At the SevenNet-l3i5+D3(BJ) (machine-learned potential) level, AlInO3 (space group R3c) shows a unit-cell volume (hexagonal axes) of 310.0 Å³, a number of atoms in the cell of 30 and a volume per atom of 10.33 Å³.

At the DFT (r2SCAN) level, Ni5GaB (space group P4/mmm) shows a unit-cell volume (Z = 1) of 72.31 Å³.